First-principles data

| Formula | Symmetry | System | Method | Remark | Result |
|---|---|---|---|---|---|
| SnPdCoHf | F-43m | - | r2SCAN+rVV10 | - | largest atomic magnetic moment 1.55 Bohr magnetons; volume magnetization μ<sub>0M</sub> 0.00 T; magnitude of the spin polarization at the Fermi level 0.00 %; E(lowest non-FM order) − E(FM) -57 meV per magnetic atom |
| AlCoSi | P2<sub>1</sub>/m | at 3 GPa | HSE | - | lowest ω<sub>opt</sub>(Γ) (< 0 if imaginary) 188.6 cm-1 |
| GaCrSnO6 | P42nm | at 300 K | r2SCAN+U | - | lattice component of thermal conductivity (κ<sub>l</sub>) 6.2 W/m-K; lattice contribution to thermal conductivity in the isotopically pure limit 6.2 W/m-K; lattice thermal conductivity at a grain size of 100 nm 4.7 W/m-K; lattice thermal diffusivity (D<sub>lat</sub>) 2.1 mm²/s; volumetric specific heat at constant volume 2.96 MJ/(m³ K); heat-capacity-weighted mean anharmonic linewidth relative to frequency (%) 3.1 |
| V<sub>5</sub>NbTl<sub>2</sub>O<sub>16</sub> | P2<sub>1</sub>/m | - | r²SCAN | with most of the surface rearranged | elongation of the crystal's equilibrium form 1.03 |
| β-mercury sulfide | - | +3.6% uniaxial strain along [110], other dimensions held | SevenNet-l3i5 (machine-learned potential) | - | strain energy 7.599 meV/atom; uniaxial stress (tension positive) 2.465 GPa |
| GaBi<sub>3</sub>O<sub>6</sub> | Cmc2<sub>1</sub> | - | HSE | - | electron Fermi-surface complexity factor calculated with the HSE06 hybrid functional 1.2; m<sub>e</sub>* (HSE06, lightest direction) 0.60 m_0; maximum eigenvalue of the electron effective mass tensor at the HSE06 level 2.85 m_0; minimum same-k energy spacing from the lowest conduction band to the next near the conduction band minimum in HSE06 0.31 eV; assured electron complexity factor (HSE06) 1.2; assured electron density-of-states effective mass (HSE06) 1.22 m_0 |
| LuBiV2O8 | I-4m2 | - | r²SCAN | - | energy above the hull (EAH) 12 meV/atom; cohesive energy (E<sub>coh</sub>) 5.89 eV per atom; crystallographic density D<sub>x</sub> 6.28 g cm⁻³; energy of formation including the spin-orbit interaction -2.621 eV per atom |
| PtLa<sub>2</sub>Ca | Cmcm | - | r²SCAN | - | d<sub>NN</sub>(La–Pt) 3.00 Å; d<sub>NN</sub>(Ca–Pt) 3.24 Å |
| TlCs<sub>2</sub>IBr<sub>2</sub> | I4/mmm | - | r2SCAN shifted to the HSE06 gap + SOC | - | ordinary refractive index at 589 nm 2.03; refractive index along the c axis at 589 nm 1.88 |
| PdCeF<sub>6</sub> | P-31c | - | r2SCAN shifted to the HSE06 gap | - | ordinary refractive index at 589 nm 1.81; refractive index along the c axis at 589 nm 1.93 |
| Ba4Si2Te5Se3 | P1 | holes | HSE06 + SOC | - | thermoelectric power at 300 K and a carrier density of 1e+18 cm⁻³ 437 μV/K; thermoelectric power at 300 K and a carrier density of 1e+19 cm⁻³ 246 μV/K; thermoelectric power at 300 K and a carrier density of 1e+20 cm⁻³ 101 μV/K; thermoelectric power at 300 K and a carrier density of 1e+21 cm⁻³ 20 μV/K |
| MnMoVTi | F-43m | - | r²SCAN | - | λ at the reflectance dip 510 nm; R at the reflectance dip 52 % |
| Hf<sub>3</sub>GeO<sub>8</sub> | I-42m | Sb-for-Ge substitution | r2SCAN with HSE06 band edges | - | zero-phonon line for hole capture in charge state -1 3.87 eV; lattice reorganization energy λ (h⁺ capture, initial q = -1) 1.15 eV; mean phonon energy of the q → q + 1 hole-capture transition with q = -1 68 meV; lower limit on the Huang–Rhys factor for hole capture by a center of charge -1 16.9; classical barrier for nonradiative hole capture in charge state -1 1.62 eV; emission peak energy for radiative hole capture in charge state -1 2.73 eV |
| Pt<sub>4</sub>Pd<sub>5</sub>Fe<sub>4</sub> | I4/m | - | r²SCAN | - | D(E<sub>F</sub>) 0.52 per eV per atom |
| AgHf4N3 | No. 166 | - | r²SCAN | - | plasma frequency ω<sub>p</sub> 2.70 eV; rms electron group velocity at E<sub>F</sub> 4.28 ×10⁵ m/s; ρ·λ 32.8 ×10⁻¹⁶ Ω m²; minimum plasma energy ħω_p 2.16 eV; plasma frequency along the direction where it is highest 2.94 eV; ρ × λ (best axis) 27.9 ×10⁻¹⁶ Ω m² |
| Ga0.489Al0.511Sb | F-43m | random alloy | HSE | - | calculated fundamental gap including spin–orbit effects 1.21 eV; calculated direct band gap 1.49 eV; calculated band-gap bowing 0.35 eV |